DFT results

formula  space group  theory  remark  result
Sr$_2$ScAgF$_8$  I4/mmm, #139  PBEsol  -  conventional cell volume (Z = 2) 341.2 Å³
ZnLaPt$_2$Al$_2$  P$\bar{3}$m1, #164  HSE06  -  unit cell volume 114.3 Å³; number of atoms in the cell 6
BaZnAl  Cmcm, #63  optB86b-vdW  -  cell volume (12 atoms) 360.4 Å³
PbBi$_2$Te$_4$  R3m, #160  r²SCAN+rVV10  -  unit cell volume (hexagonal axes, 21 atoms) 729.5 Å³; volume per atom 34.74 Å³
Rb$_2$MgCdF$_6$  Fm$\bar{3}$m, #225  TPSSh  -  unit cell volume (40 atoms) 618.1 Å³
SnPtGe  F$\bar{4}$3m, #216  PBEsol  -  conventional cell volume (12 atoms) 243.4 Å³
NaLiNb$_2$O$_6$  R3, #146  PBEsol  -  volume of the unit cell (hexagonal axes) 356.9 Å³; number of formula units Z 3
LaIrC2  P41  r2SCAN  -  cell volume V (Z = 4) 243.7 Å³
CdO2Sr  No. 62  r2SCAN  -  unit cell volume (16 atoms) 241.9 Å³; volume per atom 15.12 Å³
half-Heusler LaAuPb  -  r2SCAN  -  cell volume (12 atoms) 351.0 Å³
MgBePbGeP$_4$  I$\bar{4}$, #82  PBEsol  -  unit cell volume 339.2 Å³; number of formula units Z 2; volume per atom 21.20 Å³
ZnAl$_3$O$_5$  P6$_3$22, #182  r2SCAN  -  conventional cell volume 373.7 Å³; number of atoms in the cell 36
NbVRu  P4/nmm  r2SCAN  -  unit cell volume (6 atoms) 90.18 Å³
Mg$_2$SnSe$_4$  P2/m, #10  r²SCAN+rVV10  -  unit cell volume 1136 Å³; number of formula units Z 7
NbSnS2Se2  P-6m2  rVV10  -  volume of the unit cell 136.8 Å³; number of atoms in the cell 6; volume per atom 22.80 Å³
AgZn$_2$GaS$_4$  Ama2, #40  r2SCAN  -  unit-cell volume 659.5 Å³; number of formula units Z 4
Tl$_2$Ca$_2$O$_5$  Cmcm, #63  r2SCAN  -  cell volume (Z = 4) 504.0 Å³
SrSi$_6$N$_8$  Imm2, #44  r2SCAN  -  unit cell volume 351.9 Å³; number of formula units Z 2; volume per atom 11.73 Å³
VCrIr$_3$Mn$_3$  P$\bar{6}$m2, #187  HISS  -  volume of the unit cell 99.22 Å³; number of atoms in the cell 8
CdIn$_4$Sb$_4$Se  Cm, #8  r2SCAN  -  conventional cell volume 682.5 Å³; number of formula units Z 2
ZrTaSe2Te2  P3m1  r²SCAN+rVV10  -  unit cell volume (Z = 1) 157.8 Å³
FePSe3  R-3  PBE+D3(BJ)  doubtful  unit-cell volume (hexagonal axes) 560.3 Å³; number of atoms in the cell 30; volume per atom 18.68 Å³
LaRhGa4Ge2  P4/mmm  BEEF-vdW  -  cell volume (Z = 1) 158.8 Å³; volume per atom 19.86 Å³
Hg$_2$Ge$_2$N$_3$As  C2, #5  PET-OMat-S (machine-learned potential)  -  cell volume 276.6 Å³; number of atoms in the cell 16; volume per atom 17.29 Å³
magnesium tin nitride  R3m, #160  PET-OMAD-S+D3(BJ) (machine-learned potential)  -  cell volume (hexagonal axes, 12 atoms) 165.0 Å³
In3AlSb4  Pmm2  PET-OMat-S (machine-learned potential)  -  volume of the unit cell 278.7 Å³; number of formula units Z 1
BaIrRhO$_6$  P$\bar{3}$1m, #162  PBEsol  -  unit-cell volume 264.3 Å³; number of atoms in the cell 18
Rb$_2$MgZn$_2$Se$_4$  C2/m, #12  r²SCAN+rVV10  -  unit cell volume (Z = 2) 466.3 Å³
Hf$_3$Sn$_3$N$_8$  R$\bar{3}$m, #166  PBEsol  -  unit-cell volume (hexagonal axes, 42 atoms) 552.1 Å³
Pd5NiGe4  Pm  HSE06  -  cell volume V 153.5 Å³; number of formula units Z 1
cubic Laves phase CaPd$_2$  -  PBEsol  -  volume of the unit cell 440.3 Å³; number of formula units Z 8; volume per atom 18.35 Å³
PdAlSn  R3m, #160  PBEsol  -  cell volume V (hexagonal axes, 9 atoms) 164.4 Å³; volume per atom 18.27 Å³